{"compound": "CuAgV₂O₆ (copper silver vanadium oxide)", "space_group": "R3, rhombohedral", "method": "PBE0", "remark": "doubtful: it relaxed to a cell whose proportions differ from the given one's by over 8%", "isotropic shear modulus μ (Hill approximation) [GPa]": 23.03, "Hill-averaged Young's modulus [GPa]": 60.04, "highest phonon frequency at q = 0 for the cell used in the calculation [cm⁻¹]": 849.7, "mixing enthalpy with respect to R3̄ CuVO₃ and R3̄ AgVO₃ [meV atom⁻¹]": 16.21, "Poisson's ratio (Hill)": 0.304}
{"compound": "intermetallic Y₈GaAl₂", "space_group": "C2/m, monoclinic", "method": "r²SCAN", "ΔE_f [eV atom⁻¹]": -0.27}
{"compound": "CuAuSn", "space_group": "I4/mmm", "method": "LDA", "frequency of the lowest Γ-point optical mode (negative values denote imaginary frequencies) [cm⁻¹]": 55.11}
{"compound": "CdC2H3PO3·H2O", "space_group": "Pmn21", "method": "r2SCAN+rVV10 and r2SCAN", "α_e": 4.05, "binding energy of the electron polaron [meV]": 174, "Fröhlich α (holes)": 6.59, "⟨ħω_LO⟩ [meV]": 39}
{"compound": "zircon-type ZrSiO₄", "system": "(F_O–N_O) defect complex", "method": "HSE06", "remark": "F_O–N_O(+5) may not be converged; the host may rearrange around F_O–N_O(+5); shallow levels aren't counted", "most positive stable charge state [e]": 5}
{"compound": "Cu1 F5 Sb1", "space_group": "C2/c, monoclinic", "method": "r2SCAN+rVV10", "density of states effective mass for electrons [m0]": 14, "N_C (300 K) [per cm³]": 1.3e+21, "gap to the next-higher conduction band in the same spin channel [eV]": 2.71, "hole effective mass m_p* [m0]": 7.0, "effective hole mass for density of states calculations [m0]": 5.1, "effective density of states at the valence band edge at 300 K [per cm³]": 2.9e+20}
{"compound": "K₃IrF₆ (potassium iridium fluoride)", "space_group": "P2₁/c, monoclinic", "method": "r2SCAN shifted to the HSE06 gap + spin-orbit coupling", "n_∞": 1.48, "electronic contribution to the dielectric constant": 2.20, "real refractive index (589 nm)": 1.49, "static electronic birefringence": 0.005, "optical birefringence at 589 nm": 0.005, "Abbe's number": 79}
{"compound": "BaNiZnAs₂ (barium nickel zinc arsenide)", "space_group": "I4̄m2, tetragonal", "method": "SevenNet-l3i5 (machine-learned potential)", "volume per atom [A^3/atom]": 21.4}
{"compound": "Mg9HgAl4Se16", "space_group": "C2", "method": "HSE06", "calculated bandgap energy [eV]": 2.73}
{"compound": "Ag2Pd(NO2)4", "space_group": "P21/c", "method": "HSE06", "calculated bandgap energy [eV]": 3.54}
{"compound": "intermetallic TiFeRhGa", "space_group": "F4̄3m, cubic", "method": "HSE06", "calculated bandgap energy [eV]": 0.24}
{"compound": "Sr₂GaNbO₆ (strontium gallium niobium oxide)", "space_group": "C2/m, monoclinic", "method": "r²SCAN", "frequency of the highest phonon mode [cm⁻¹]": 835, "average phonon wavenumber [cm⁻¹]": 320, "T_D derived from the average phonon frequency [K]": 615, "largest phonon band gap [cm⁻¹]": 110, "vibrational zero-point energy [meV atom⁻¹]": 59.6, "specific heat at constant volume at 298 K [kJ/(kg K)]": 0.460}
{"compound": "Cs₂RbInI₄ (cesium rubidium indium iodide)", "space_group": "P2/m, monoclinic", "method": "HSE06", "calculated bandgap energy [eV]": 3.66}
{"compound": "RbAcNb₂O₇ (rubidium actinium niobium oxide)", "space_group": "P4/mmm, tetragonal", "method": "r²SCAN", "ΔE_hull [meV atom⁻¹]": 3, "crystal binding energy relative to isolated atoms [eV atom⁻¹]": 6.47, "ρ_calc [g/cm3]": 5.89, "E_form (SOC) [eV atom⁻¹]": -3.102}
{"compound": "(011̄5)-oriented B6 Ba2 Co1 O12 surface", "space_group": "R3̄, rhombohedral", "system": "terminated by O over O and O, from the bulk band edges", "method": "r2SCAN+U", "surface electron affinity (EA) [eV]": 1.83}
{"compound": "Cu₂RhO₅ (copper rhodium oxide)", "space_group": "C2/c, monoclinic", "method": "r²SCAN", "bulk modulus [GPa]": 180}
{"compound": "Pb₃CdS₄ (lead cadmium sulfide)", "space_group": "C2/m, monoclinic", "method": "PBEsol", "m_e* [m0]": 0.23}
{"compound": "CaAuSb", "space_group": "P63mc", "system": "+2.4% uniaxial strain along [1-100], other dimensions held", "method": "optB86b-vdW", "calculated bandgap energy [eV]": 0.00}
{"compound": "KEuSiS4", "space_group": "P21", "method": "r²SCAN", "EFG V_zz (K) [×10²¹ V/m²]": 0.87, "electric field gradient asymmetry η at the potassium nucleus": 0.41, "K NQCC (absolute value) [MHz]": 1.27, "frequency of the uppermost K NQR line [MHz]": 0.652, "EFG V_zz (Si) [×10²¹ V/m²]": -0.89, "electric field gradient asymmetry η at the silicon nucleus": 0.53}
{"compound": "Ga5P3Te2S", "space_group": "Pmm2", "method": "r²SCAN", "Pugh's ratio B/G": 1.64, "longitudinal sound velocity v_L [km s⁻¹]": 4.82, "v_t [km s⁻¹]": 2.79, "mean sound velocity v_m [km s⁻¹]": 3.10, "Debye characteristic temperature [K]": 322, "κ_L,min [W/m-K]": 0.70}
{"compound": "ErMoO4F", "space_group": "P21/c", "system": "at 300 K", "method": "r²SCAN", "frequency at which the normalised accumulated lattice thermal conductivity for 100 nm crystallites reaches 50% [cm⁻¹]": 56, "frequency at which the normalised accumulated lattice thermal conductivity for 100 nm crystallites reaches 90% [cm⁻¹]": 338}
{"compound": "Y₂Rh₃ZnSi₄ (yttrium rhodium zinc silicide)", "space_group": "P4̄m2, tetragonal", "method": "r²SCAN", "EFG V_zz (Y) [×10²¹ V/m²]": 4.11, "electric field gradient asymmetry η at the yttrium nucleus": 0.38, "EFG V_zz (Zn) [×10²¹ V/m²]": -0.13, "electric field gradient asymmetry η at the zinc nucleus": 0.00, "Zn NQCC (absolute value) [MHz]": 0.397, "frequency of the uppermost Zn NQR line [MHz]": 0.119}
{"compound": "Na₃SmTb₂S₆ (sodium samarium terbium sulfide)", "space_group": "C2/m, monoclinic", "method": "r²SCAN", "m_e* [m0]": 0.55}
{"compound": "Y4CoIn", "space_group": "F-43m", "method": "r²SCAN", "d ln μ/d ln V of the magnetic moment μ": 5.52, "K [GPa]": 53.4}
{"compound": "O9 Te2 V2", "space_group": "P2₁/c, monoclinic", "system": "Teᵢ, in the growth that favours it most", "method": "r2SCAN with HSE06 band edges", "E_form at the VBM (q = +4) [eV]": -5.50, "E_form at the VBM (q = +3) [eV]": -3.63, "E_form at the VBM (q = 0) [eV]": 3.21}
{"compound": "Ba1 Br2 F2 Pb1", "space_group": "P4mm, tetragonal", "method": "PBEsol", "m_e* [m0]": 0.39}
{"compound": "amorphous Zr-doped HfO₂ (15 cation % Zr)", "method": "r2SCAN+rVV10", "remark": "a learned potential made the glass; this method failed its lab check; its conductivities tend to be low", "k_AF (T = 300 K) [W/m-K]": 0.894, "thermal diffusivity α at 300 K [mm²/s]": 0.348}
{"compound": "Ta2Ni3S8 (tantalum nickel sulfide)", "space_group": "Pbam", "system": "Tm dopant on a Ni site, at (0.15, 0.27, 0), Wyckoff 4g, synthesis conditions most conducive to this defect", "method": "r2SCAN with HSE06 band edges", "remark": "further charges may be stable", "E_form at the VBM (q = +1) [eV]": 1.48, "E_form at the VBM (q = 0) [eV]": 2.55, "E_form at the VBM (q = -1) [eV]": 3.90}
{"compound": "intermetallic ZrCuAl", "space_group": "P6̄2m, hexagonal", "method": "r²SCAN", "avg. Bader vol. (Zr) [Å3]": 15.2, "avg. Bader vol. (Cu) [Å3]": 22.3, "avg. Bader vol. (Al) [Å3]": 12.1}
{"compound": "interface between crystalline Pt₃Ni and a-HfO₂, with 2 O/nm² at the interface", "method": "r2SCAN with HSE06 band edges", "remark": "a learned potential made the glass; doubtful", "p-type Schottky barrier height [eV]": 2.395}
{"compound": "NaPO₃ (sodium metaphosphate)", "space_group": "P1̄, triclinic", "system": "F_O, site 2i at 0.13 0.73 0.51", "method": "r2SCAN with HSE06 band edges", "(1+/1-) CTL above the VBM [eV]": 4.39, "(1+/1-) CTL below the CBM [eV]": 2.81}
{"compound": "Na₂CeAcSe₄ (sodium cerium actinium selenide)", "space_group": "P2/m, monoclinic", "method": "HSE06", "calculated lowest direct bandgap [eV]": 2.97}